Calculated properties

Mo3 S4 Te4 W1 [P-6m2] by r2SCAN+rVV10 → interband threshold energy Eib 1.04 eV, solar-weighted absorptance of an optically thick sample 59 %, VLT (10 nm film) 30 %, spectral width of the hyperbolic regime 0.00 eV, mean ε2 over 800–2500 nm (interband only, no Drude term) 2.4